Compound & Space group & Theory & Result \\
\hline
hexagonal Zr$_{3}$PtNiAgAl$_{3}$ & No. 174 & PBEsol & volume of the conventional unit cell (9 atoms) 153.9 Å³ \\
triclinic GeW$_{2}$O$_{7}$ & No. 1 & r2SCAN+U+rVV10 & volume of the conventional unit cell 216.4 Å³; number of formula units Z 2 \\
hexagonal CrFeAs & No. 189 & r2SCAN & volume of the conventional unit cell (Z = 3) 130.7 Å³; volume per atom 14.52 Å³ \\
hexagonal TaRuCo & No. 194 & r2SCAN-L & volume of the conventional unit cell (Z = 2) 82.91 Å³ \\
La2CI2 & R-3m & r2SCAN+D4 & volume of the conventional unit cell (hexagonal axes, 15 atoms) 479.4 Å³; volume per atom 31.96 Å³ \\
trigonal Zr$_{2}$MnZn$_{6}$ & No. 164 & r2SCAN & volume of the conventional unit cell 144.3 Å³; number of atoms in the cell 9 \\
rhombohedral Zn$_{3}$S$_{2}$Te & No. 160 & PET-OMAD-S (machine-learned potential) & volume of the conventional unit cell (hexagonal axes) 396.1 Å³; number of atoms in the cell 18 \\
L21 TmAu$_{2}$In & - & r2SCAN & volume of the conventional unit cell 325.4 Å³; number of atoms in the cell 16 \\
Mn3RuN & P-4m2 & PBEsol & volume of the conventional unit cell (5 atoms) 53.05 Å³ \\
hexagonal VO$_{2}$F & No. 176 & r2SCAN & volume of the conventional unit cell (24 atoms) 346.8 Å³; volume per atom 14.45 Å³ \\
hexagonal Ba & No. 191 & PBEsol+D3(BJ) & volume of the conventional unit cell 51.23 Å³; number of atoms in the cell 1; volume per atom 51.23 Å³ \\
La11ScGa20O48 & F222 & HSE06 & volume of the conventional unit cell 4000 Å³; number of formula units Z 4 \\